DFT results

Task: estimate the DFT-r2SCAN result for Ir2GaAl (Fm-3m).
Answer: total spin moment 0.00 μB/formula unit

Task: estimate the optB88-vdW result for trigonal Ga2Mn2S5 (P-3m1, #164) (remark: not the ground state).
Answer: total spin moment 9.42 μB/formula unit

Q: What does DFT-PBE give for trigonal S2TiV (P-3m1, #164)?
A: The total spin moment is 0.00 μB/formula unit.

Task: estimate the DFT-r2SCAN result for trigonal As4In4Rb (P-3m1, #164).
Answer: total spin moment 0.00 μB/formula unit

Task: estimate the r2SCAN+U result for orthorhombic Li2MnSiO4 (lithium manganese orthosilicate) (Pmn21, #31).
Answer: total spin moment 0.00 μB/formula unit

Task: estimate the rVV10 result for hexagonal CuEu4PdZn2 (P-6m2, #187) (remark: another spin order may be lower).
Answer: total spin moment 29.26 μB/formula unit

Task: estimate the r2SCAN+rVV10 result for orthorhombic C4FeSc3 (Immm, #71).
Answer: total spin moment 0.87 μB/formula unit

Task: estimate the DFT-r2SCAN result for tetragonal FeGa2Ni5 (I4/mmm, #139) (remark: another spin order may be lower).
Answer: total spin moment 4.85 μB/formula unit

Q: What does revPBE+D3 give for spinel FeCr2S4 (Fd-3m) (remark: D3 may have made this false)?
A: The total spin moment is 2.00 μB/formula unit.

Task: estimate the DFT-r2SCAN result for orthorhombic AgInY3 (Cmcm, #63).
Answer: total spin moment 0.00 μB/formula unit

Task: estimate the DFT-r2SCAN result for cubic B6Mg4O12Te (I-43m, #217).
Answer: total spin moment 0.00 μB/formula unit

Q: What does revPBE give for cubic AgInPdRe (F-43m, #216) (remark: another spin order may be lower)?
A: The total spin moment is 2.43 μB/formula unit.